Simulation summary

r2SCAN run on rhombohedral In2Al2P3Sb (R3m, no. 160) finished: cell volume V (hexagonal axes) = 605.0 Å³, number of formula units Z = 3
r2SCAN run on Y2Ru2O7 (Fd-3m) finished: unit cell volume (Z = 8) = 1045 Å³
PBE+U run on trigonal CuPtCrF6 (P-31c, no. 163) finished: unit-cell volume = 242.3 Å³, number of formula units Z = 2
PBEsol run on trigonal HgZnSeTe (P3m1, no. 156) finished: volume of the conventional unit cell = 113.0 Å³, number of formula units Z = 1
r2SCAN run on monoclinic Sc2Pd3Au4 (C2/m, no. 12) finished: cell volume (Z = 2) = 303.7 Å³
r2SCAN+rVV10 run on gamma-ZrH (P42/mmc) finished: cell volume (4 atoms) = 52.04 Å³
r2SCAN run on tetragonal ordered Mg0.75Zn0.25O (P4/mmm, no. 123) finished: conventional cell volume = 75.04 Å³, number of atoms in the cell = 8, volume per atom = 9.380 Å³
SevenNet-l3i5 (machine-learned potential) run on tetragonal AuAgIn (I4mm, no. 107) finished: unit cell volume = 119.6 Å³, number of formula units Z = 2, volume per atom = 19.93 Å³
r2SCAN+rVV10 run on trigonal Li2CaC6P (P3m1, no. 156) finished: unit cell volume (Z = 1) = 121.0 Å³
MACE-MPA-0 (machine-learned potential) run on cubic SrCu3Ge4O12 (Im-3, no. 204) finished: unit cell volume = 402.2 Å³, number of formula units Z = 2
r2SCAN run on tetragonal CeC2 (I4/mmm) finished: unit cell volume = 89.42 Å³, number of atoms in the cell = 6
r2SCAN+rVV10 run on K3PaPu2Se6 (C2/m) finished: volume of the conventional unit cell (24 atoms) = 722.6 Å³, volume per atom = 30.11 Å³
SG4 run on RbNaSb2S4 (C2) finished: unit-cell volume (16 atoms) = 453.7 Å³
PET-OMAD-S (machine-learned potential) run on tetragonal GeSc2S2Te2 (I-4m2, no. 119) finished: unit cell volume (Z = 2) = 339.8 Å³
r2SCAN run on monoclinic MgSbSe2Br (C2/m, no. 12) finished: cell volume = 533.4 Å³, number of formula units Z = 4
r2SCAN+rVV10 run on monoclinic Y6BiSb2Te3 (C2/m, no. 12) finished: volume of the conventional unit cell (Z = 2) = 709.7 Å³
r2SCAN+rVV10 run on hexagonal Sc3TaN4 (P63/mmc, no. 194) finished: volume of the unit cell (Z = 2) = 174.9 Å³, volume per atom = 10.93 Å³
r2SCAN run on monoclinic SrSb2 (P21/m, no. 11) finished: volume of the unit cell (Z = 2) = 195.4 Å³
r2SCAN run on trigonal MgHfMn2 (P3, no. 143) finished: cell volume V (72 atoms) = 1251 Å³, volume per atom = 17.38 Å³
MACE-MPA-0 (machine-learned potential) run on trigonal Cu2CrO2 (P-3m1, no. 164) (remark: not the ground state) finished: volume of the unit cell = 59.17 Å³, number of formula units Z = 1
PET-OMAD-S+D3(BJ) (machine-learned potential) run on monoclinic ScSbSeTe2 (P21/m, no. 11) finished: unit cell volume (10 atoms) = 269.9 Å³, volume per atom = 26.99 Å³
PET-OMat-S (machine-learned potential) run on orthorhombic K2Mg3SnP4 (C222, no. 21) finished: unit cell volume = 529.6 Å³, number of formula units Z = 2
PET-OMat-S (machine-learned potential) run on trigonal Y3Sc2GaN6 (P3m1, no. 156) finished: unit cell volume (Z = 1) = 153.7 Å³, volume per atom = 12.81 Å³
SevenNet-l3i5 (machine-learned potential) run on Na2Nb2O3Se3 (R3) finished: unit cell volume (hexagonal axes, 30 atoms) = 556.4 Å³, volume per atom = 18.55 Å³
PET-OMAD-S (machine-learned potential) run on rhombohedral CoPdN3 (R3c, no. 161) finished: unit-cell volume (hexagonal axes) = 280.1 Å³, number of atoms in the cell = 30, volume per atom = 9.336 Å³
OFR2 run on rhombohedral Cs2RbNa3As2 (R-3m, no. 166) finished: volume of the unit cell (hexagonal axes) = 932.7 Å³, number of formula units Z = 3, volume per atom = 38.86 Å³
r2SCAN run on wurtzite zinc monosulfide (P63mc, no. 186) finished: unit-cell volume = 78.24 Å³, number of formula units Z = 2
PET-OMAD-S (machine-learned potential) run on trigonal ordered Ba0.5Sr0.5 (P-3m1, no. 164) finished: unit-cell volume (4 atoms) = 220.0 Å³, volume per atom = 55.01 Å³
LDA run on cubic Sr2FeI6 (Fm-3m, no. 225) finished: conventional cell volume (36 atoms) = 1130 Å³, volume per atom = 31.40 Å³
r2SCAN run on tetragonal BiCu3Se4 (I-42m, no. 121) finished: cell volume = 373.9 Å³, number of atoms in the cell = 16, volume per atom = 23.37 Å³
PBEsol run on orthorhombic WAlS4 (Cmmm, no. 65) finished: unit cell volume (12 atoms) = 223.0 Å³
r2SCAN run on TiTa2C2 (Immm) finished: unit cell volume = 127.2 Å³, number of formula units Z = 2, volume per atom = 12.72 Å³